First-principles data

When C14H16CuN6S2 in Cmc21 is calculated with r²SCAN+rVV10, the volume is 10.5 Å³ per atom.

We ran r2SCAN on AgIrS2 in No. 11 and found that its highest phonon frequency is 427 cm-1, its mean phonon frequency is 229 cm-1, its Debye temperature of the mean phonon frequency is 439 K, its widest phonon gap is 86 cm-1, its zero point energy is 42.6 meV/atom and its isochoric specific heat at 298 K is 0.242 J/(g K).

We ran HSE06 on CuInHfS4 in P4122 and found that its computed band gap is 1.51 eV.

We ran HSE06 on CuNiF6 in No. 148 and found that its computed least direct gap is 1.66 eV.